First-principles data

## cubic SnPtPdY (F4̄3m)
r²SCAN results
V/N: 19.3 Å^3/atom

## VW6Mo5 (Immm)
r²SCAN results
stiffness matrix element C44: 124 GPa
stiffness matrix element C55: 169 GPa
stiffness matrix element C66: 124 GPa

## tetragonal HgZn₃Ti₄ (I4/mmm)
PBEsol results
lowest q = 0 optical phonon frequency ν_opt (minus sign if imaginary): 90.97 1/cm

## triclinic Fe₂₂Ca₂O₃₃ (P1)
r²SCAN+U results
stiffness matrix element C24: 10.7 GPa
stiffness matrix element C25: -1.3 GPa
stiffness matrix element C26: 2.5 GPa
stiffness matrix element C34: 3.0 GPa
stiffness matrix element C35: 3.2 GPa
stiffness matrix element C36: -1.4 GPa

## trigonal Al₂PAs (P3m1), uniaxial [0001] strain of +3%, laterally clamped
LDA results
E_strained − E_unstrained: 9.446 meV per atom
σ_uniaxial (tensile > 0): 4.722 GPa

## rhombohedral Ag₃SeO₃F₃ (R3)
r²SCAN results
remark: without LO-TO splitting
top zone-centre optical mode: 702 1/cm

## ZrIr3Si2 (C2/m)
r²SCAN results
first-neighbor distance r(Ir–Si): 2.27 Å
first-neighbor distance r(Zr–Ir): 2.92 Å
first-neighbor distance r(Zr–Si): 2.93 Å

## monoclinic CrSc₂N₃ (C2/m)
r²SCAN results
remark: doubtful
electron effective mass m*: 0.29 m0

## cubic Pa₃CrBa₄O₁₂ (Im3̄m)
r²SCAN results
remark: has imaginary modes; may be too low, without LO-TO splitting
frequency of the highest phonon mode: 606 1/cm

## Pd5Ni (P4/mmm)
PBEsol results
density of states N(E) averaged over approximately EF ± 0.2 eV: 1.749 states/eV per atom
electron spin polarization in an energy window around EF: -37.93 %
isotropic shear modulus μ (Hill approximation): 66.83 GPa
E_VRH: 180.8 GPa
C11: 307.8 GPa
C12: 126.9 GPa

## orthorhombic Pt₃La₂Si (Pmm2)
r²SCAN results
CIELAB lightness: 75
a*: 3
colour coordinate b*: 5
chroma C*: 5

## triclinic Pu₃PbRb₂O₁₂ (P1̄)
r²SCAN+U results
mean Rb Bader volume: 28.3 Å^3
mean Pb Bader volume: 20.7 Å^3
mean Pu Bader volume: 13.6 Å^3
mean O Bader volume: 15.6 Å^3

## double perovskite PtNiLa₂O₆
r²SCAN+U and HSE06 results
high-frequency dielectric constant ε∞: 5.34
ionic dielectric constant: 12.8
optical index n: 2.31
linear birefringence: 0.028
reflectivity below the band gap: 0.157
electronic polarizability αe: 17.6 Å³ per formula unit

## triclinic C₄H₂₀B₆N₂O₁₄ (P1̄)
r²SCAN+rVV10 results
per-atom electron population of the occupied O(2p) states: 4.9
occupied O 2p band center relative to the valence band maximum: -3.17 eV
per-atom electron population of the occupied N(2p) states: 3.7
occupied N 2p band center relative to the valence band maximum: -6.10 eV

## Pca21 HfO2(100) on P63mc ZnO(10-10)
r²SCAN+rVV10 with HSE06 band edges results
barrier height for holes going from HfO₂ to ZnO: -1.19 eV
barrier height for electrons going from ZnO to HfO₂: 2.33 eV
measured: the interface of ZnO with HfO2: conduction band offset 2.29 eV (HfO2's edge is the higher)

## BaGdAuSe3 (Cmcm)
r²SCAN+rVV10 results
stiffness matrix element C44: 13.8 GPa
stiffness matrix element C55: 25.1 GPa
stiffness matrix element C66: 37.4 GPa